Simulation summary

ZnAuMg₂ in Cmcm | r²SCAN | reflectance (450 nm): 80 % | reflectance (550 nm): 81 % | reflectance (633 nm): 79 % | reflectance (650 nm): 79 %
Ni₂MgSc₂ in P4/mbm | r²SCAN | reflectance (450 nm): 54 % | reflectance (550 nm): 53 % | reflectance (633 nm): 59 % | reflectance (650 nm): 60 %
PrIr3B2 in P6/mmm | r²SCAN | reflectance (450 nm): 46 % | reflectance (550 nm): 55 % | reflectance (633 nm): 57 % | reflectance (650 nm): 56 %
ZrTe₂ in P6₃mc | r2SCAN+rVV10 | reflectance (450 nm): 25 % | reflectance (550 nm): 29 % | reflectance (633 nm): 47 % | reflectance (650 nm): 49 %